DFT results

crystal; space group; functional; result
ordered In0.3Ga0.7; #12; r2SCAN meta-GGA; "E_hull 91 meV per atom; cohesive energy (E_coh) 2.62 eV per atom; density of states at the Fermi level 0.37 per eV per atom; Sommerfeld parameter γ from the bare DOS at E_F 0.88 mJ/(mol K²); density ρ 6.53 g cm⁻³"
SrCa2S3; #164; r2SCAN meta-GGA; "molar heat capacity at constant volume at 50 K 29.4 J/(mol K); molar heat capacity at constant volume at 100 K 85.8 J/(mol K); molar heat capacity at constant volume at 200 K 127.8 J/(mol K); molar heat capacity at constant volume at 298 K 139.2 J/(mol K); molar heat capacity at constant volume at 600 K 147.0 J/(mol K); molar heat capacity at constant volume at 1000 K 148.8 J/(mol K)"
Cr7Ga; #139; PBEsol+DMFT; electronic heat capacity coefficient 15.472 mJ/(mol K²)
ZrTiTa2; F-43m; r2SCAN meta-GGA; "E_hull 114 meV per atom; cohesive energy (E_coh) 6.46 eV per atom; density of states at the Fermi level 1.25 per eV per atom; Sommerfeld parameter γ from the bare DOS at E_F 11.76 mJ/(mol K²); density ρ 10.89 g cm⁻³; DFT+SOC formation energy 0.107 eV per atom"
Pd3Sn2Se2; #166; r2SCAN meta-GGA; "E_hull 112 meV per atom; cohesive energy (E_coh) 3.80 eV per atom; density of states at the Fermi level 0.51 per eV per atom; Sommerfeld parameter γ from the bare DOS at E_F 8.40 mJ/(mol K²); density ρ 8.31 g cm⁻³; DFT+SOC formation energy -0.385 eV per atom"
MnP-type PdGe; Pnma; r2SCAN meta-GGA; "S_vib at 50 K 7.2 J/(mol K); S_vib at 100 K 25.2 J/(mol K); S_vib at 200 K 53.4 J/(mol K); S_vib at 298 K 72.0 J/(mol K); S_vib at 600 K 106.0 J/(mol K); S_vib at 1000 K 131.4 J/(mol K)"
Ag5PS4Cl2; #38; r2SCAN meta-GGA; "molar heat capacity at constant volume at 50 K 127 J/(mol K); molar heat capacity at constant volume at 100 K 196 J/(mol K); molar heat capacity at constant volume at 200 K 256 J/(mol K); molar heat capacity at constant volume at 298 K 276 J/(mol K); molar heat capacity at constant volume at 600 K 293 J/(mol K); molar heat capacity at constant volume at 1000 K 296 J/(mol K)"
MnRhS4; #14; r2SCAN meta-GGA; "E_hull 102 meV per atom; cohesive energy (E_coh) 4.00 eV per atom; density of states at the Fermi level 0.015 per eV per atom; Sommerfeld parameter γ from the bare DOS at E_F 0.24 mJ/(mol K²); density ρ 5.57 g cm⁻³"
NbCo2Pt; Fm-3m; PBEsol+DMFT; electronic heat capacity coefficient 41.28 mJ/(mol K²)
Pd2Ga3; #164; r2SCAN meta-GGA; "E_hull 0.0 meV per atom; cohesive energy (E_coh) 3.88 eV per atom; density of states at the Fermi level 0.28 per eV per atom; Sommerfeld parameter γ from the bare DOS at E_F 3.25 mJ/(mol K²); density ρ 8.64 g cm⁻³"
Cu3O4; P21/c; r2SCAN meta-GGA; "E_hull 0.0 meV per atom; cohesive energy (E_coh) 3.96 eV per atom; density of states at the Fermi level 0.35 per eV per atom; Sommerfeld parameter γ from the bare DOS at E_F 5.74 mJ/(mol K²); density ρ 5.96 g cm⁻³"
Lu2MgTaO5N; P21; r2SCAN, harmonic, at constant volume; lattice specific heat at 298 K in the harmonic approximation (r2SCAN) 192 J/(mol K)